Computed values

CeRh4B4 (P42/nmc) / DFT (r2SCAN) / magnetic moment per formula unit 0.00 μB